Task: estimate the r2SCAN meta-GGA result for scheelite EuAsO<sub>4</sub>.
Answer: crystal density 6.60 g cm⁻³, signed distance to the hull of all other phases (positive above) -210 meV per atom and cohesive energy per atom 5.04 eV/atom